Simulation summary

1. CoPd2In2 [P3m1]: r2SCAN density of states within about 0.2 eV of the Fermi energy 0.503 states/eV per atom, DOS spin polarization near EF -25.62 %, maximum site-projected spin moment 1.933 Bohr magnetons
2. AgPSe3 [C2/m], electrons: r2SCAN with spin–orbit coupling (remark: The undoped crystal's own electrons and holes change the coefficient by 10 μV/K or more up to 10¹⁹ per cm³ at 900 K, and the second set's often at heavier doping and lower temperature too. Those values hang on the gap, and on giving electrons and holes the same relaxation time. r2SCAN usually makes a gap too narrow. HSE06 gives these bands a gap of 1.53 eV) Seebeck coefficient at 900 K and a carrier concentration of 1e+18 cm⁻³ -296 μV/K, Seebeck coefficient at 900 K and a carrier concentration of 1e+19 cm⁻³ -524 μV/K, Seebeck coefficient at 900 K and a carrier concentration of 1e+20 cm⁻³ -341 μV/K, Seebeck coefficient at 900 K and a carrier concentration of 1e+21 cm⁻³ -151 μV/K
3. CaNbN2 [R-3m], (10-14) surface: RPBE DFT-RPBE adsorption energy Ead of molecularly adsorbed NH3 -0.38 eV
4. MgCdZnO3 [C2/m]: HSE06 lattice constant a 13.78 Å, b-axis lattice constant 3.089 Å, lattice parameter c 6.258 Å
5. GeAt2 [R-3m]: r2SCAN+rVV10 nearest-neighbour bond length d(Ge–At) 3.08 Å
6. Co2Sn3 [C2/c]: r2SCAN avg. Bader vol. (Co) 14.4 Å3, avg. Bader vol. (Sn) 22.0 Å3
7. In2Co3O8 [C2/m, #12]: r2SCAN nearest-neighbour bond length d(Co–O) 1.85 Å, nearest-neighbour bond length d(In–O) 2.10 Å
8. RuInCa2O6 [P21/c, #14]: r2SCAN 2p orbital population per O atom (occupied states) 5.0, mean energy of the filled oxygen 2p states measured from the valence band edge -2.67 eV